Calculated properties

BaMgAu2 (R-3m) by GGA-PBEsol => lowest optical phonon at the zone centre (negative if imaginary) 68.93 cm⁻¹
ordered In0.2Al0.8Sb0.2As0.8 (R3m), +1% biaxial strain in the (11-20) plane by PET-OMAD-S (machine-learned potential) => lowest optical phonon at the zone centre (negative if imaginary) 36.29 cm⁻¹
AgPtCu4 (F-43m) by GGA-PBEsol => lowest optical phonon at the zone centre (negative if imaginary) 69.50 cm⁻¹, electron-phonon coupling constant λ 0.274, electrons' mean free path at 300 K 12.80 nm
ordered Cd0.25Zn0.75S0.75Se0.25 (R3m) by GGA-PBEsol => lowest optical phonon at the zone centre (negative if imaginary) 63.04 cm⁻¹, mean electronic relative permittivity 6.520, mean lattice thermal conductivity at 300 K 11.65 W/(m K), lattice thermal conductivity across the c axis at 300 K 11.60 W/(m K), lattice thermal conductivity along the c axis at 300 K 11.73 W/(m K), mean lattice thermal conductivity at 300 K with a single isotope of each element 12.13 W/(m K)
PbNb2O6 (lead metaniobate) (C2/m), -1.5% biaxial strain in the (001) plane by GGA-PBEsol => lowest optical phonon at the zone centre (negative if imaginary) 57.03 cm⁻¹
In4B2As3Sb3 (P3m1) by GGA-PBEsol => lowest optical phonon at the zone centre (negative if imaginary) 20.82 cm⁻¹
Nb3Ru (Fm-3m), at 10 GPa by HSE => lowest optical phonon at the zone centre (negative if imaginary) 216.1 cm⁻¹
ordered Cd0.625Hg0.125Zn0.25Te (P3m1) by GGA-PBEsol => lowest optical phonon at the zone centre (negative if imaginary) 14.35 cm⁻¹, mean lattice thermal conductivity at 300 K 2.010 W/(m K), lattice thermal conductivity across the c axis at 300 K 2.209 W/(m K), lattice thermal conductivity along the c axis at 300 K 1.611 W/(m K), mean lattice thermal conductivity at 300 K with a single isotope of each element 2.034 W/(m K)
Li2TaBiO6 (R3), +1.5% biaxial strain in the (0001) plane, other dimensions held by GGA-PBEsol => lowest optical phonon at the zone centre (negative if imaginary) 142.9 cm⁻¹, mean electronic relative permittivity 6.262, long-wavelength refractive index (mean over directions) 2.502, birefringence (extraordinary less ordinary index) 0.113
ordered In0.5Ga0.5S0.25Te0.75 (P3m1), +3% biaxial strain in the (0001) plane by r2SCAN+D3(BJ) => lowest optical phonon at the zone centre (negative if imaginary) 17.65 cm⁻¹
La2Fe2O3S2 (I4/mmm) by GGA-PBEsol => lowest optical phonon at the zone centre (negative if imaginary) 74.12 cm⁻¹
MgTi5 (P-6m2) by PET-OMAD-S (machine-learned potential) => lowest optical phonon at the zone centre (negative if imaginary) 59.33 cm⁻¹
ordered Zn2SnTe0.5Se2.5 (C2/m) by MACE-MPA-0 (machine-learned potential) => lowest optical phonon at the zone centre (negative if imaginary) -47.09 cm⁻¹
ScZrN (P-6m2), +1.5% biaxial strain in the (11-20) plane, other dimensions held by GGA-PBEsol => lowest optical phonon at the zone centre (negative if imaginary) 41.57 cm⁻¹
Li2Zn3 (P-3m1) by PET-MAD-S 1.6 (machine-learned potential) => lowest optical phonon at the zone centre (negative if imaginary) 22.40 cm⁻¹
ordered Si0.5Ge0.5Cl2 (Pmn21), +1% biaxial strain in the (100) plane by DFT-LDA => lowest optical phonon at the zone centre (negative if imaginary) 17.89 cm⁻¹